Calculated properties

| compound | symmetry | case | method | total (electronic + ionic) dielectric constant |
|---|---|---|---|---|
| InSbS4 | Imma | - | r²SCAN | 13.1 |
| beta-LaB5O9 | - | - | r²SCAN | 8.2 |
| Mg3CdO2S2 | C2 | using the Mg3ZnO2S2 cell parameters | GGA-PBEsol | 7.8 |
| Cs2MgI2Br2 | I4/mmm | - | r²SCAN | 7.8 |